Calculated properties

Within r²SCAN, Sc2Pd4In3 (P-3m1) is found to have an electric field gradient Vzz at Sc of 0.84 ×10²¹ V/m², a quadrupole asymmetry parameter for scandium of 0.00, an absolute value of the nuclear quadrupole coupling constant of scandium of 4.45 MHz and a Sc NQR frequency ν_NQR (highest line) of 0.954 MHz.
A neutral missing zinc atom (site 1 of 2) in Zn3GaAl12 (P4/mmm) (32-atom supercell, elemental reference states) was studied in GGA-PBEsol, where its energy of formation equals 0.65 eV.
MnCo3Zn (Cmcm) was studied in r²SCAN, where its B0 equals 160 GPa.
eta-manganese(II) nitride (I4/mmm) was studied in r²SCAN, where its μ_0M (r2SCAN) equals 0.00 T.
Within r²SCAN, CsH2BrF8 (C2/m) is found to have an electric field gradient Vzz at Cs of 6.79 ×10²¹ V/m², a quadrupole asymmetry parameter for cesium of 0.73, an absolute value of the nuclear quadrupole coupling constant of cesium of 0.563 MHz, a Cs NQR frequency ν_NQR (highest line) of 0.114 MHz, an electric field gradient Vzz at H of 3.59 ×10²¹ V/m² and a quadrupole asymmetry parameter for hydrogen of 0.00.
The (100) surface of CuFeS2 (I-42d) (slab: large) was studied in the study of adsorption in HSE06+D4 (starting from r²SCAN's structures), where its adsorption energy E_ads of CO calculated using HSE06 with the D4 dispersion correction equals -0.54 eV.
Within r²SCAN with HSE06 band edges, a silicon-on-boron substitution in takedaite (calcium orthoborate) (optimal growth conditions for forming the defect) is found to have a ΔHf (EF = E_VBM + Eg/2) of 2.13 eV.
MgCd3S2Se2 (R3m) (under biaxial strain of -1% in the (0001) plane) was studied in HSE (remark: without LO-TO splitting), where its highest phonon wavenumber at q = 0 (without LO–TO splitting) equals 313 cm-1.
the NdAu2Al2(103) surface (P4/nmm) was studied in r²SCAN, where its E_vac − EF equals 4.02 eV.
ScMgRhIn3 (Pmma) was studied in r²SCAN, where its unscreened Drude plasma frequency ħω_p equals 3.38 eV, its lowest principal unscreened plasma frequency equals 2.88 eV, its lowest-energy plasmon equals 12.89 eV, its plasmonic figure of merit −ε′/ε″ at 633 nm equals 0.04, its solar absorptance of an opaque sample equals 41 % and its VLT (10 nm film) equals 17 %.
Within r²SCAN+rVV10 shifted to the HSE06 gap, C4H10Cl2NOP (P21/c) is found to have an optical absorption edge at 1 μm⁻¹ (direct transitions only) of 6.04 eV, a theoretical offset of the absorption onset above the band gap of 0.12 eV, an optical absorption edge at 10 μm⁻¹ (direct transitions only) of 6.24 eV, a direct absorption coefficient at 589 nm of 0.00 per μm and an ideal solar cell efficiency for a 0.5 μm thick absorber with direct absorption only of 0.0 %.
Within r²SCAN, CdHg4Se2Te3 (I-4m2) is found to have a volume of 33.0 Å^3/atom.